{"compound": "TlSe-type GaInSe2", "method": "rev-vdW-DF2", "cell volume [Å³]": 410.6, "number of formula units Z": 4}
{"compound": "calcium monoaluminate (CaAl2O4)", "space_group": "P21/c", "method": "SCAN", "conventional cell volume [Å³]": 693.3, "number of formula units Z": 8}
{"compound": "Sn4TiO10", "space_group": "P-421m", "method": "DFT-HSE06", "unit-cell volume (Z = 2) [Å³]": 350.1}
{"compound": "Nb2Sr3CS4", "space_group": "P2/m", "method": "DFT-r2SCAN", "cell volume (Z = 8) [Å³]": 1825}
{"compound": "AgCu3Br4", "space_group": "P-43m", "method": "vdW-DF-cx", "unit cell volume [Å³]": 195.4, "number of atoms in the cell": 8}
{"compound": "AuAsS", "space_group": "Pnma", "method": "DFT-r2SCAN", "unit cell volume (Z = 4) [Å³]": 272.7}
{"compound": "ZnSrPH", "space_group": "P4/nmm", "method": "DFT-PBE", "cell volume V [Å³]": 144.7, "number of atoms in the cell": 8}
{"compound": "Sn2Ni4YLa", "space_group": "P-6m2", "method": "PET-OMat-S (machine-learned potential)", "cell volume V (Z = 1) [Å³]": 150.1, "volume per atom [Å³]": 18.77}